Computed values

## monoclinic barium gold arsenide (Ba<sub>2</sub>AuAs<sub>2</sub>) in C2/m
r2SCAN+rVV10 results
cell volume V: 587.8 Å³
number of atoms in the cell: 20
volume per atom: 29.39 Å³

## LiAu3Te2 in R-3m
r2SCAN+rVV10 results
cell volume V (hexagonal axes, Z = 3): 504.5 Å³
volume per atom: 28.03 Å³

## PdAgC4N4 in Cmcm
rVV10 results
cell volume V (40 atoms): 722.8 Å³

## tetragonal GaGeKO<sub>4</sub> in I-4
PBEsol+D3 results
cell volume V: 222.3 Å³
number of formula units Z: 2

## monoclinic ZrNiCu<sub>2</sub> intermetallic in C2
r2SCAN meta-GGA results
cell volume V: 329.5 Å³
number of atoms in the cell: 24
volume per atom: 13.73 Å³

## trigonal Al<sub>2</sub>AsSb in P3m1
r2SCAN meta-GGA results
cell volume V: 208.7 Å³
number of formula units Z: 2

## monoclinic AlBO<sub>3</sub> in Cc
r2SCAN meta-GGA results
cell volume V (Z = 4): 228.2 Å³
volume per atom: 11.41 Å³

## L12 Rh<sub>3</sub>Th
r2SCAN+rVV10 results
cell volume V: 68.24 Å³
number of formula units Z: 1
volume per atom: 17.06 Å³